Calculated properties

Crystal; Space group; Theory; Result
orthorhombic SnGeO4; Pmmm; MACE-MPA-0+D3(BJ) (machine-learned potential); "unit cell volume 132.7 Å³; number of formula units Z 2; volume per atom 11.06 Å³"
ZrTa3C2; C2/m; PET-MAD-S 1.6 (machine-learned potential); "cell volume 346.5 Å³; number of formula units Z 4; volume per atom 14.44 Å³"
Ni2AuGa; Pmma; MACE-MPA-0 (machine-learned potential); "unit cell volume (8 atoms) 106.6 Å³; volume per atom 13.32 Å³"
cubic intermetallic Mg2La; Fd-3m; PET-MAD-S 1.6 (machine-learned potential); "conventional cell volume 671.9 Å³; number of formula units Z 8"
Nb2CAs MAX phase; -; BLYP; volume of the conventional unit cell (8 atoms) 120.8 Å³
trigonal Ga4NP2Sb; P3m1; r2SCAN; "volume of the conventional unit cell 159.0 Å³; number of formula units Z 1"
ZnO; F-43m; PET-OMat-S (machine-learned potential); cell volume V (Z = 4) 99.17 Å³
rhombohedral scandium indium nitride (Sc5In3N8); R-3m; r2SCAN0; "conventional cell volume (hexagonal axes) 559.7 Å³; number of formula units Z 3; volume per atom 11.66 Å³"